Computed values

Within DFT-r2SCAN, monoclinic Pb2TeO5 [C2/c] is found to have an electron Fröhlich parameter α_e of 1.83, an electron polaron stabilization energy of 89 meV, a polaron-renormalized electron effective mass of 0.67 m₀, a dimensionless Fröhlich hole–phonon coupling constant of 3.40, a hole polaron stabilization energy of 173 meV and a polaron effective mass m_p* (holes) of 3.7 m₀.
Within DFT-r2SCAN, tetragonal Na2[B(OH)4]Cl [P4/nmm] is found to have an electron Fröhlich parameter α_e of 2.68, an electron polaron stabilization energy of 148 meV, a polaron-renormalized electron effective mass of 0.85 m₀, a dimensionless Fröhlich hole–phonon coupling constant of 9.07 and an average energy of the polar longitudinal-optic modes of 53 meV.
Within DFT-r2SCAN, monoclinic SrInTaO5 [C2/c] is found to have an electron Fröhlich parameter α_e of 2.64, an electron polaron stabilization energy of 149 meV, a polaron-renormalized electron effective mass of 0.80 m₀, a dimensionless Fröhlich hole–phonon coupling constant of 6.37 and an average energy of the polar longitudinal-optic modes of 55 meV.
Within DFT-r2SCAN, monoclinic NdY3S6 [P21/m] is found to have an electron Fröhlich parameter α_e of 1.57, an electron polaron stabilization energy of 63 meV, a polaron-renormalized electron effective mass of 1.0 m₀, a dimensionless Fröhlich hole–phonon coupling constant of 1.66, a hole polaron stabilization energy of 67 meV and a polaron effective mass m_p* (holes) of 1.1 m₀.